With r2SCAN meta-GGA, we obtain for FeSi2 (C2/m) a unit cell volume (Z = 4) of 144.5 Å³.